Computed values

Q: What does HSE give for trigonal LuMn$_{2}$O$_{6}$ (P$\bar{3}$1m)?
A: The unit cell volume is 98.27 Å³ and the number of formula units Z is 1.

Task: estimate the r²SCAN+rVV10 result for Tl4SiS4 (Cc).
Answer: conventional cell volume 970.2 Å³, number of atoms in the cell 36 and volume per atom 26.95 Å³

Task: estimate the r²SCAN result for CeCo₄Al (No. 65).
Answer: volume of the unit cell (12 atoms) 176.4 Å³ and volume per atom 14.70 Å³

Task: estimate the rigid-ion Morse (force field) result for tetragonal Ba$_{3}$ZrTi$_{2}$O$_{9}$ (P4/mmm).
Answer: volume of the unit cell (15 atoms) 203.0 Å³

Q: What does GGA-PBEsol give for tetragonal lithium metathioborate (LiBS$_{2}$) (I$\bar{4}$2d)?
A: The volume of the unit cell is 231.5 Å³ and the number of formula units Z is 4.

Task: estimate the r²SCAN+rVV10 result for Cu2TcI6 (R-3).
Answer: volume of the unit cell (hexagonal axes) 855.6 Å³ and number of formula units Z 3

Task: estimate the r²SCAN result for orthorhombic CaP$_{6}$N$_{12}$H$_{4}$ (Cmce).
Answer: unit cell volume 944.8 Å³, number of atoms in the cell 92 and volume per atom 10.27 Å³

Task: estimate the vdW-DF-cx result for monoclinic CsAu$_{2}$Cl$_{2}$I (P2$_{1}$/m).
Answer: conventional cell volume 358.0 Å³ and number of atoms in the cell 12

Task: estimate the GGA-PBEsol result for hexagonal Ni$_{3}$CuGe$_{2}$ (P6/mmm).
Answer: unit cell volume (Z = 1) 80.70 Å³

Q: What does r²SCAN give for In2AlAs3 (P3m1)?
A: The unit cell volume is 318.5 Å³, the number of atoms in the cell is 12 and the volume per atom is 26.54 Å³.

Q: What does Tersoff (force field) give for 4H-carborundum?
A: The cell volume is 82.84 Å³ and the number of atoms in the cell is 8.

Task: estimate the r²SCAN result for CeRuSn (C2/m).
Answer: unit-cell volume 274.6 Å³ and number of atoms in the cell 12